Q: What does r²SCAN+rVV10 give for cubic Bi$_3$Sc$_4$ (#220)?
A: The elastic modulus c$_{11}$ is 126 GPa, the elastic modulus c$_{12}$ is 41.5 GPa and the elastic modulus c$_{44}$ is 31.2 GPa.

Task: estimate the r²SCAN result for tetragonal In$_3$ZrY$_2$ (#123).
Answer: mean Bader charge on yttrium atoms 1.28 e, mean Bader charge on zirconium atoms 0.91 e and mean Bader charge on indium atoms -1.16 e

Task: estimate the r²SCAN result for cubic Cu$_7$Mn (#225).
Answer: average linear CTE at 100 K 10.2 ppm/°C, average linear CTE at 200 K 14.4 ppm/°C, average linear CTE at 300 K 15.5 ppm/°C, average linear CTE at 400 K 15.9 ppm/°C, average linear CTE at 500 K 16.1 ppm/°C and average linear CTE at 700 K 16.3 ppm/°C

Q: What does r²SCAN give for orthorhombic NiHfAs (#62)?
A: The volume-normalised absorption cross-section of a small spherical particle in water over 400–700 nm is 13 μm²/μm³ and the volume-normalised absorption cross-section of a small spherical particle in water over 700–1350 nm is 5.1 μm²/μm³.